First-principles data

Within GFN1-xTB (tight binding), Cu2CdI4 (P-42m, tetragonal) is found to have a unit cell volume (Z = 1) of 238.2 Å³.